Calculated properties

PBEsol gives Si2 Sn1 (P6₄22) (remark: doubtful) an extinction coefficient at 193 nm of 2.406.
PBEsol predicts that Ag1 C2 N2 Rb1 (R-3m) has an extinction coefficient at 193 nm of 0.653.